Task: estimate the r2SCAN result for TiRh4Zn2In (space group No. 123).
Answer: energy above the hull (EAH) 0.0 meV atom⁻¹, atomization energy per atom 4.66 eV per atom, density of states at the Fermi level 0.21 per eV per atom, bare Sommerfeld coefficient 4.00 mJ/(mol K²) and density 10.2 g/cm^3

Q: What does PBEsol+DMFT give for Co5PdAl6 (space group No. 65)?
A: The Sommerfeld parameter γ is 33.92 mJ/(mol K²).

Q: What does r2SCAN+rVV10, quasi-harmonic to first order, at constant pressure, with the electrons' part, if any give for SrB2O3(OH)2 (space group P21)?
A: The r2SCAN isobaric heat capacity at room temperature is 131 J/(mol K).

Task: estimate the r2SCAN+rVV10 result for amorphous Ge86Ti14 oxide (remark: a learned potential made the glass).
Answer: vibrational entropy (300 K) 2.33 k_B per atom and phonon zero-point energy 78.6 meV atom⁻¹